Computed values

OsAg₂NaBr₈ (P2/m) was studied in r2SCAN+rVV10, where its electron affinity of the monolayer equals 6.27 eV, its monolayer thickness between outermost atomic centers equals 3.26 Å, its interlayer d-spacing of the bulk equals 5.91 Å and its shortest interlayer contact distance d_min equals 3.57 Å. Within r2SCAN+rVV10, NbOI₂ (C2) is found to have an electron affinity of the monolayer of 4.38 eV, a monolayer thickness between outermost atomic centers of 4.60 Å, an interlayer d-spacing of the bulk of 7.40 Å and a shortest interlayer contact distance d_min of 4.00 Å.